First-principles data

At the MACE-MPA-0 (machine-learned potential) level, orthorhombic B2Al2N3As (#35) shows a minimum optical phonon frequency ω_min at the Γ point (imaginary modes negative) of -149.3 cm^-1. At the r²SCAN+SOC level, rhombohedral Y3Ni7Pd2 (#166) shows a Pd orbital moment for magnetization along the c axis of 0.003 μB and an orbital moment per Pd atom (M ∥ a) of 0.004 μB. According to r2SCAN meta-GGA, orthorhombic LiSr2Ge3 (#58) has a Sr 4d projected DOS at the Fermi level (states/eV per Sr atom) of 0.21, a Ge 4s projected DOS at the Fermi level (states/eV per Ge atom) of 0.003 and a Ge 4p projected DOS at the Fermi level (states/eV per Ge atom) of 0.20. According to r²SCAN+rVV10, rhombohedral SrCa2Zn2Si2 (#166) (remark: metallic, and in good metals electrons carry most of the heat) has a B/G of 1.46, a vl of 4.95 km s⁻¹, a vt of 2.97 km s⁻¹, a Debye sound velocity vD of 3.28 km s⁻¹, a Debye characteristic temperature of 330 K and a κ_min of 0.69 W/mK. At the r2SCAN meta-GGA level, La2Rh4InGe3 (P-4m2) shows a Ge 4p projected DOS at the Fermi level (states/eV per Ge atom) of 0.48. According to r2SCAN meta-GGA, Hf4NbZn5 (P4/mmm) has a dNN(Nb–Zn) of 2.76 Å and a dNN(Hf–Zn) of 2.82 Å. According to r2SCAN meta-GGA, triclinic AgOF (#2) has an average vibrational frequency of the silver atoms of 86 cm^-1, an average vibrational frequency of the oxygen atoms of 354 cm^-1 and an average vibrational frequency of the fluorine atoms of 192 cm^-1. At the r²SCAN+U level, KCuScF6 (C2) shows a magnetic polarization J of 0.081 T.